Computed values

At the r²SCAN level, CaIrPtGe2 (I-4m2) shows an absorption cross section per particle volume (C_abs/V) for a small sphere immersed in water, 400 to 700 nm of 19 μm²/μm³ and an absorption cross section per particle volume (C_abs/V) for a small sphere immersed in water, 700 to 1350 nm of 5.4 μm²/μm³.

According to HSE, an O vacancy defect in LaCuOSe (No. 129) (remark: further charges may be stable) has a (2+/+) double donor level above the valence band of 0.86 eV, a (2+/+) double donor level below the conduction band of 1.86 eV, a (+/0) donor level above the valence band of 1.85 eV and a (+/0) donor level below the conduction band of 0.87 eV.